First-principles data

* RaNa2P2 (I4/mmm): r²SCAN+rVV10 energy above the ground-state hull 18 meV per atom, cohesive energy Ec 2.93 eV/atom, theoretical density 4.38 g cm⁻³, DFT+SOC formation energy -0.728 eV/atom
* X2-Lu2SiO5 (C2/c): r2SCAN energy above the ground-state hull 0.0 meV per atom, cohesive energy Ec 7.06 eV/atom, theoretical density 7.42 g cm⁻³ [lab value: density 7.4 g/cm³]